Compound, Symmetry, Functional, Result
Y2FePdC, P4/mmm, r2SCAN, size of the Pd NMR quadrupolar coupling CQ 68.1 MHz; highest ν_NQR(Pd) 20.4 MHz; EFG tensor eigenvalue Vzz for C -2.25 ×10²¹ V/m²; (Vxx − Vyy)/Vzz at the C site 0.00
tetragonal ZrTlCs₂OF₅, I4mm, r2SCAN, size of the O NMR quadrupolar coupling CQ 1.60 MHz; highest ν_NQR(O) 0.481 MHz